Simulation summary

tetragonal In2AlP3 (I-4m2) by PET-OMat-S (machine-learned potential) => isotropic average of the lattice thermal conductivity tensor at 300 K 29.61 W/(m·K), lattice thermal conductivity perpendicular to the c axis at 300 K 32.91 W/(m·K), mean κ_lat of the monoisotopic crystal at T = 300 K 29.69 W/(m·K)
6H-silicon carbide (P6_3mc), +1.6% uniaxial strain along [0001] by PET-OMAD-S (machine-learned potential) => isotropic average of the lattice thermal conductivity tensor at 300 K 327.0 W/(m·K), lattice thermal conductivity perpendicular to the c axis at 300 K 369.8 W/(m·K), lattice thermal conductivity parallel to c (300 K) 241.3 W/(m·K), mean κ_lat of the monoisotopic crystal at T = 300 K 368.0 W/(m·K); vs measured: unstrained SiC (6H, P63mc): thermal conductivity 4.9 W/(cm K), or 490 W/(m K) (300 K), thermal conductivity 4.9 W/(cm K) (in the basal plane, 298 K), thermal conductivity 273 W/(m K) (single crystal, along c, 300 K, semi-insulating)
AlAs (aluminum arsenide), -0.8% biaxial strain in the (111) plane by PET-MAD-S 1.6 (machine-learned potential) => isotropic average of the lattice thermal conductivity tensor at 300 K 90.85 W/(m·K), lattice thermal conductivity perpendicular to the c axis at 300 K 90.08 W/(m·K), lattice thermal conductivity parallel to c (300 K) 92.40 W/(m·K), mean κ_lat of the monoisotopic crystal at T = 300 K 90.85 W/(m·K); vs measured: unstrained AlAs (F-43m): thermal conductivity 0.8 W/(cm K) (300 K); unstrained AlAs (zincblende, F-43m): thermal conductivity 0.91 W/(cm K) (300 K)
c-boron nitride by PET-MAD-S 1.6 (machine-learned potential) => isotropic average of the lattice thermal conductivity tensor at 300 K 826.6 W/(m·K), mean κ_lat of the monoisotopic crystal at T = 300 K 1612 W/(m·K); vs measured: thermal conductivity 748 W/(m K) (cubic, 300 K)